| Formula | Space group | Case | Method | Result |
|---|---|---|---|---|
| VO2At | Cmcm | on the lattice of TaO2At | rVV10 | calculated band gap 0.00 eV |
| hcp Fe | P63/mmc | +2.4% shear strain between [11-20] and [1-100] | EAM (force field) | E_strain 0.538 meV atom⁻¹; shear stress component 0.602 GPa |
| monoclinic Rb2Li2CeO4 | #12 | - | r2SCAN | elastic constant C46 -2.2 GPa |
| cubic TiVFeCo | #216 | - | MACE-MPA-0 (machine-learned potential) | lowest q = 0 optical phonon frequency ν_opt (minus sign if imaginary) 167.7 cm-1 |
| C9H14Cl2OTi | P21 | - | r2SCAN+rVV10 | occupation n_3d per Ti atom 2.3; centroid of the occupied Ti 3d PDOS (E_VBM = 0) -1.56 eV; occupation n_1s per H atom 0.7; centroid of the occupied H 1s PDOS (E_VBM = 0) -5.47 eV; occupation n_2p per C atom 3.0; centroid of the occupied C 2p PDOS (E_VBM = 0) -4.24 eV |
| cristobalite-type BPO4 | #82 | hole-type charge carriers | HSE06+SOC | largest ratio of power factor to scattering time at room temperature 38 ×10¹⁰ W/(m K² s); largest ratio of power factor to scattering time at 600 K 39 ×10¹⁰ W/(m K² s); largest ratio of power factor to scattering time at 900 K 34 ×10¹⁰ W/(m K² s) |
| triclinic C10H12O4N2 | #2 | - | r2SCAN+rVV10 | elastic constant C24 -45.3 GPa; elastic constant C25 7.2 GPa; elastic constant C26 -8.1 GPa; elastic constant C34 -20.1 GPa; elastic constant C35 -0.2 GPa; elastic constant C36 -2.5 GPa |
| triclinic C11H11NO3 | #2 | - | r2SCAN+rVV10 | occupation n_2p per C atom 2.6; centroid of the occupied C 2p PDOS (E_VBM = 0) -5.36 eV; occupation n_1s per H atom 0.6; centroid of the occupied H 1s PDOS (E_VBM = 0) -5.67 eV; occupation n_2p per O atom 4.5; centroid of the occupied O 2p PDOS (E_VBM = 0) -4.25 eV |
| orthorhombic CuGa2VN4 | #31 | - | r2SCAN | E_form -0.52 eV atom⁻¹ |
| tetragonal Mg5Ga2Bi | #140 | - | r2SCAN | elastic constant C11 60.4 GPa; elastic constant C13 24.3 GPa; elastic constant C33 32.5 GPa; elastic constant C44 5.2 GPa; elastic constant C66 11.9 GPa |
| hexagonal Zr5Sn3Si (10-11) | #193 | terminated by half a layer of Zr2Si, with Sn beneath | r2SCAN | surface energy per unit area 1.73 J/m^2 |
| langasite-type Ba3Fe3NbSi2O14 | - | evaluated at temperature T = 600 K | r2SCAN+U | lattice thermal conductivity κL of an individual 100 nm crystallite along the a axis 1.2 W/m·K; grain-interior phonon thermal conductivity parallel to b at 100 nm grain size 1.2 W/m·K; intragrain lattice thermal conductivity along c for a grain size of 100 nm 1.5 W/m·K |
| trirutile ZnSb2O6 (100) covered by cubic RbH (100) | - | - | r2SCAN+rVV10 | work of separation 0.414 J/m^2; minimum interfacial distance 2.81 Å; interfacial dipole shift -2.52 eV |
| tetragonal BiCuOS | #129 | - | r2SCAN | root-mean-square displacement of sulfur along the c axis at 298 K 0.099 Å; rms vibrational amplitude of sulfur in a direction perpendicular to c at 298 K 0.101 Å |
| BaCa2ZnS4 | Cmcm | - | r2SCAN+SOC | energy separation of the spin-split valence bands 0.00 meV; valence-band spin-splitting coefficient α 0.00 eV Å; conduction band spin-splitting energy 0.00 meV; conduction-band spin-splitting coefficient α 0.00 eV Å |
| orthorhombic Sc3AlO6 | #36 | - | r2SCAN | Fröhlich coupling constant α for holes 4.60; stabilisation energy of the hole polaron 393 meV; average energy of the polar longitudinal-optic modes 80 meV |